compound  space group  method  result
C22H14N4O4  P-1, #2  r2SCAN+rVV10  stiffness matrix element C45 -4.7 GPa; stiffness matrix element C46 -2.5 GPa; stiffness matrix element C56 1.5 GPa
CaCuAuGa2  I-4m2, #119  DFT (r2SCAN)  stiffness matrix element C11 112 GPa; stiffness matrix element C12 41.6 GPa; stiffness matrix element C13 73.6 GPa; stiffness matrix element C33 119 GPa; stiffness matrix element C44 16.9 GPa; stiffness matrix element C66 18.6 GPa